[r²SCAN] Mg2Ta2FeCoIr2 (P-4m2): Im ε_inter at ħω = 3 eV = 21, Im ε_inter at ħω = 5 eV = 9.8
[r²SCAN] ScPt2Sn (Cmcm, #63): Im ε_inter at ħω = 0.5 eV = 54, Im ε_inter at ħω = 0.75 eV = 34, Im ε_inter at ħω = 1 eV = 29, Im ε_inter at ħω = 1.25 eV = 34, Im ε_inter at ħω = 1.5 eV = 26, Im ε_inter at ħω = 2 eV = 17
[r²SCAN] Sc2FeRu3 (R-3m, #166): Im ε_inter at ħω = 0.5 eV = 77, Im ε_inter at ħω = 0.75 eV = 63, Im ε_inter at ħω = 1 eV = 61, Im ε_inter at ħω = 1.25 eV = 56, Im ε_inter at ħω = 1.5 eV = 50, Im ε_inter at ħω = 2 eV = 34
[r²SCAN] LaRh4Cu (P-6m2, #187): Im ε_inter at ħω = 3 eV = 15, Im ε_inter at ħω = 5 eV = 8.1
[r²SCAN] Ta2Mo3 (R-3m, #166): Im ε_inter at ħω = 0.5 eV = 59, Im ε_inter at ħω = 0.75 eV = 37, Im ε_inter at ħω = 1 eV = 44, Im ε_inter at ħω = 1.25 eV = 47, Im ε_inter at ħω = 1.5 eV = 33, Im ε_inter at ħω = 2 eV = 25
[r²SCAN] Y2ZnSi2 (P4/mbm, #127): Im ε_inter at ħω = 0.5 eV = 38, Im ε_inter at ħω = 0.75 eV = 28, Im ε_inter at ħω = 1 eV = 22, Im ε_inter at ħω = 1.25 eV = 23, Im ε_inter at ħω = 1.5 eV = 21, Im ε_inter at ħω = 2 eV = 16
[r²SCAN] Zr2NbAl (Cmcm, #63): Im ε_inter at ħω = 0.5 eV = 112, Im ε_inter at ħω = 0.75 eV = 72, Im ε_inter at ħω = 1 eV = 35, Im ε_inter at ħω = 1.25 eV = 23, Im ε_inter at ħω = 1.5 eV = 22, Im ε_inter at ħω = 2 eV = 22
[r²SCAN] Ti4Ru3Pt (Pmmm): Im ε_inter at ħω = 3 eV = 28, Im ε_inter at ħω = 5 eV = 13
[r²SCAN] Zr3TaNi2 (Fmm2, #42): Im ε_inter at ħω = 3 eV = 16, Im ε_inter at ħω = 5 eV = 8.5
[r²SCAN] ZrCoAl4 (Pmma, #51): Im ε_inter at ħω = 0.5 eV = 44, Im ε_inter at ħω = 0.75 eV = 32, Im ε_inter at ħω = 1 eV = 32, Im ε_inter at ħω = 1.25 eV = 38, Im ε_inter at ħω = 1.5 eV = 33, Im ε_inter at ħω = 2 eV = 22
[r²SCAN] Hf2TiN (Immm): Im ε_inter at ħω = 3 eV = 13, Im ε_inter at ħω = 5 eV = 6.5
[r²SCAN] Sc2HfPd3Ge3 (Amm2, #38): Im ε_inter at ħω = 0.5 eV = 46, Im ε_inter at ħω = 0.75 eV = 18, Im ε_inter at ħω = 1 eV = 16, Im ε_inter at ħω = 1.25 eV = 16, Im ε_inter at ħω = 1.5 eV = 17, Im ε_inter at ħω = 2 eV = 18